Task: estimate the r²SCAN result for Sm4Si2O7S3 in I41/amd, No. 141 (600 K).
Answer: cutoff frequency for 50% of the phonon heat transport 49 cm-1 and cutoff frequency for 90% of the phonon heat transport 245 cm-1

Q: What does r²SCAN+U give for CrO(OH) in Pmn21 (at 600 K)?
A: The cutoff frequency for 50% of the phonon heat transport is 141 cm-1 and the cutoff frequency for 90% of the phonon heat transport is 249 cm-1.

Task: estimate the r²SCAN+U result for Ba3MnRu2O9 in P-3m1 (at 600 K).
Answer: cutoff frequency for 50% of the phonon heat transport 64 cm-1 and cutoff frequency for 90% of the phonon heat transport 190 cm-1

Task: estimate the r²SCAN+rVV10 result for LaY3Se6 in P21/m (at 600 K).
Answer: cutoff frequency for 50% of the phonon heat transport 45 cm-1 and cutoff frequency for 90% of the phonon heat transport 113 cm-1

Q: What does r²SCAN+rVV10 give for Sr2CaSnSe4 in P2/m (at 600 K)?
A: The cutoff frequency for 50% of the phonon heat transport is 45 cm-1 and the cutoff frequency for 90% of the phonon heat transport is 124 cm-1.

Q: What does r²SCAN give for K2Ti4O9 in C2/m, No. 12 (600 K)?
A: The cutoff frequency for 50% of the phonon heat transport is 99 cm-1 and the cutoff frequency for 90% of the phonon heat transport is 563 cm-1.

Task: estimate the r²SCAN result for LaYO3 in Ibca (at 600 K).
Answer: cutoff frequency for 50% of the phonon heat transport 45 cm-1 and cutoff frequency for 90% of the phonon heat transport 127 cm-1

Q: What does r²SCAN+rVV10 give for Cd2SnSiAs4 in I-4, No. 82 (600 K)?
A: The cutoff frequency for 50% of the phonon heat transport is 27 cm-1 and the cutoff frequency for 90% of the phonon heat transport is 79 cm-1.

Task: estimate the r²SCAN result for Cu2HgSiSe2S2 in C2 (at 300 K).
Answer: cutoff frequency for 50% of the phonon heat transport 24 cm-1 and cutoff frequency for 90% of the phonon heat transport 70 cm-1

Q: What does r²SCAN give for Mg2GaTaN4 in Pmn21 (at 300 K)?
A: The cutoff frequency for 50% of the phonon heat transport is 69 cm-1 and the cutoff frequency for 90% of the phonon heat transport is 141 cm-1.

Task: estimate the r²SCAN result for IrBiP in P21/c, No. 14 (300 K).
Answer: cutoff frequency for 50% of the phonon heat transport 59 cm-1 and cutoff frequency for 90% of the phonon heat transport 104 cm-1

Task: estimate the r²SCAN+rVV10 result for 2H-LaBr2 in P63/mmc, No. 194 (600 K).
Answer: cutoff frequency for 50% of the phonon heat transport 41 cm-1 and cutoff frequency for 90% of the phonon heat transport 86 cm-1

Q: What does r²SCAN give for Cr2N in P-31m (at 600 K)?
A: The cutoff frequency for 50% of the phonon heat transport is 122 cm-1 and the cutoff frequency for 90% of the phonon heat transport is 212 cm-1.

Task: estimate the r²SCAN+U result for BiCrTeO6 in P-31c, No. 163 (300 K).
Answer: cutoff frequency for 50% of the phonon heat transport 67 cm-1 and cutoff frequency for 90% of the phonon heat transport 318 cm-1

Task: estimate the r²SCAN result for BaPr2CuO5 in P4/mbm (at 300 K).
Answer: cutoff frequency for 50% of the phonon heat transport 61 cm-1 and cutoff frequency for 90% of the phonon heat transport 252 cm-1

Q: What does r²SCAN give for YAgW2O8 in C2/m, No. 12 (600 K)?
A: The cutoff frequency for 50% of the phonon heat transport is 88 cm-1 and the cutoff frequency for 90% of the phonon heat transport is 705 cm-1.